DFT results

At the TASK level, Cs2SrZnI2Br4 (I4/mmm, No. 139) shows a direction-averaged hole mass m_h (harmonic mean) of 1.374 m_e.
According to rMS-RPBEl, Pb3Mg2S5 (R-3m, No. 166) has a direction-averaged hole mass m_h (harmonic mean) of 0.282 m_e.
At the TM level, CO2 (P42/mnm, No. 136) (remark: doubtful) shows a direction-averaged hole mass m_h (harmonic mean) of 3.020 m_e.
At the DFT-LDA level, C26H10F4S4 (P21/c) (remark: doubtful) shows a direction-averaged hole mass m_h (harmonic mean) of 4.892 m_e.
According to DFT-LDA, KLi3H4Se4 (P2, No. 3) has a direction-averaged hole mass m_h (harmonic mean) of 1.013 m_e.
According to WC, Cs2PdSe2 (Immm, No. 71) has a direction-averaged hole mass m_h (harmonic mean) of 1.024 m_e.
At the vdW-DF2 level, Ag2HfCl6 (P-31m, No. 162) (remark: doubtful) shows a direction-averaged hole mass m_h (harmonic mean) of 1.929 m_e.
According to r²SCAN, ThRhP (F-43m, No. 216) (remark: doubtful) has a direction-averaged hole mass m_h (harmonic mean) of 0.255 m_e.
According to GGA-PBEsol, ScYAl2N4 (P2/m) has a direction-averaged hole mass m_h (harmonic mean) of 0.459 m_e, a G_Hill of 128.9 GPa, a polycrystalline Young's modulus (Hill) of 322.0 GPa, a Poisson's ratio (Hill) of 0.249 and an aggregate compressional wave velocity V_P of 8.964 km/s.
At the r²SCAN level, Cs2SnCl2At2 (I4/mmm, No. 139) (at 1 gigapascals) shows a direction-averaged hole mass m_h (harmonic mean) of 0.274 m_e.
According to TM, a 2D form of ScInS3 (Cmc21, No. 36) (thickness of 2 layers) has a direction-averaged hole mass m_h (harmonic mean) of 1.254 m_e.
At the r²SCAN level, Ba2PbSi2O7 (I4/mmm, No. 139) (at 10 gigapascals) shows a direction-averaged hole mass m_h (harmonic mean) of 1.190 m_e.
At the LDA+SOC level, Kr (Fm-3m, No. 225) (at 2 gigapascals) shows a direction-averaged hole mass m_h (harmonic mean) of 1.300 m_e.
According to r2SCAN-L, MgCd2HgSeTe3 (Cm, No. 8) has a direction-averaged hole mass m_h (harmonic mean) of 0.273 m_e and a mixing enthalpy with respect to Cm MgCd3SeTe3 and Cm MgHg3SeTe3 of -0.224 meV/atom.
According to r²SCAN, Ca4MgTe4S (Immm) has a direction-averaged hole mass m_h (harmonic mean) of 0.623 m_e, a G_Hill of 28.57 GPa, a polycrystalline Young's modulus (Hill) of 70.52 GPa, a Poisson's ratio (Hill) of 0.234, an aggregate compressional wave velocity V_P of 4.492 km/s and a transverse elastic wave velocity in the polycrystal of 2.647 km/s.
According to r²SCAN, K3Lu3Se4S2 (C2/m, No. 12) has a direction-averaged hole mass m_h (harmonic mean) of 0.465 m_e, a maximum phonon frequency at Γ (simulation cell) of 249.4 cm-1 and a mixing enthalpy with respect to P-3m1 KLuSe2 and P-3m1 KLuS2 of 4.322 meV/atom.